## wurtzite AlN, K interstitial migration, singly positive
r2SCAN results
remark: r2SCAN's barrier changed by +0.34 eV from the smaller supercell to the larger, so it may not be converged in the cell's size
migration energy barrier Em parallel to the (0 0 1) plane: 0.97 eV
upper bound for the barrier height of long-range 3-D migration: 2.75 eV

## C, Hf migration by the interstitial mechanism, diamond-cubic, charge +1, unpaired electrons: 1
RPA+ on HSE06's orbitals results
remark: In r2SCAN a form with the displaced host atom further from the guest, or the host further rearranged, lies up to 1.2 eV below the lowest compact form; The program warned of lost_moment
ΔEm for three-dimensional migration: 2.55 eV

## zinc-blende GaP, Cl interstitial migration, singly positive
HSE06 results
remark: not checked against measurements
ΔEm for three-dimensional migration: 1.31 eV

## zinc-blende AlAs, In interstitial migration, singly positive
HSE06 results
ΔEm for 3D migration: 0.67 eV

## tetragonal TiSrO3, Au interstitial migration, singly positive
r2SCAN results
ΔEm for 3D migration: 1.69 eV

## rock-salt MgO, Br interstitial migration, singly negative
r2SCAN results
ΔEm for 3D migration: 1.92 eV

## YF3 in Pnma, Ni migration by the interstitial mechanism, orthorhombic, charge +2, unpaired electrons: 2
r2SCAN results
[0 1 0] migration barrier: 1.86 eV
upper bound for the barrier height of long-range 3-D migration: 2.56 eV

## bixbyite In2O3, Li interstitial migration, singly positive
HSE06 results
ΔEm for 3D migration: 0.48 eV